DFT results

[r²SCAN+rVV10] BiAuRa in No. 187: unit cell volume = 103.0 Å³, number of formula units Z = 1
[r²SCAN+SOC] CsCl-type TcV: unit-cell volume (2 atoms) = 27.18 Å³
[DFT-r2SCAN] WSm2Ba3O9 in No. 71: unit cell volume (60 atoms) = 982.8 Å³
[OFR2] beta-AuTi3: volume of the unit cell (8 atoms) = 129.3 Å³